{"compound": "defect chalcopyrite Ga2HgS4", "space_group": "I-4", "method": "WC", "cell volume [Å³]": 314.7, "number of formula units Z": 2}
{"compound": "rubidium sodium zinc bromide RbNaZn2Br6", "space_group": "C2/c", "method": "r2SCAN+rVV10", "cell volume [Å³]": 1390, "number of formula units Z": 4}
{"compound": "intermetallic Mg6Zr2Zn", "space_group": "I4/mmm", "method": "r2SCAN+rVV10", "cell volume [Å³]": 381.4, "number of atoms in the cell": 18, "volume per atom [Å³]": 21.19}
{"compound": "In2Ge2O7", "space_group": "Fd-3m", "method": "MACE-MPA-0+D3(BJ) (machine-learned potential)", "cell volume (88 atoms) [Å³]": 944.9}